First-principles data

BeHgGeS4 (I-4) by r²SCAN → frequency of the lowest Γ-point optical mode (negative values denote imaginary frequencies) 57.62 cm^-1
MgZn4S2Se3 (R3m) by GGA-PBEsol → frequency of the lowest Γ-point optical mode (negative values denote imaginary frequencies) 35.10 cm^-1
Cd4SSe2Te (P-4m2) by PBEsol+U+SOC → frequency of the lowest Γ-point optical mode (negative values denote imaginary frequencies) 31.23 cm^-1
Zr2PdCu (P4/mmm) by GGA-PBEsol → frequency of the lowest Γ-point optical mode (negative values denote imaginary frequencies) 82.17 cm^-1